{"compound": "monoclinic Bi2PtPdSr(100) slab", "space_group": "P2_1/m", "system": "terminated by Bi over SrPdBi", "method": "r²SCAN+rVV10", "tensile surface stress τ averaged over in-plane directions [N/m]": 1.3}
{"compound": "orthorhombic AlTa3C(130) slab", "space_group": "Cmcm", "system": "terminated by Al over 3 Ta", "method": "DFT (r2SCAN)", "tensile surface stress τ averaged over in-plane directions [N/m]": 2.9}